Calculated properties

| crystal | symmetry | case | method | remark | result |
|---|---|---|---|---|---|
| ZnIn₂VO₆ | P1, no. 1 | at 300 K | r2SCAN+U | - | lattice contribution to the thermal conductivity along a within one grain of size 100 nm 3.6 W/(m K); κ_L along b in a single 100 nm grain 3.8 W/(m K); c-axis κ_ph within one 100 nm crystallite 3.5 W/(m K) |
| ScBe₅ | P6/mmm, no. 191 | - | r2SCAN | - | percentage change in lattice constant a for a volume change of 1% 0.34; Δc/c (%) per 1% ΔV/V 0.33 |
| Sc₄SnSbO | Cmcm, no. 63 | - | r2SCAN | - | σ_abs/V for a small spherical nanoparticle in water at λ = 400–700 nm 16 μm²/μm³; σ_abs/V for a small spherical nanoparticle in water at λ = 700–1350 nm 8.6 μm²/μm³ |
| hafnium zirconate (HfZrO₄) | Pc, no. 7 | complex formed by an oxygen self-interstitial and an oxygen self-interstitial, an ordered alloy | HSE06 | the host may rearrange around O_i–O_i(+4); O_i–O_i(+4) may not be converged | μ_spin(q = +4) 0 μ_B |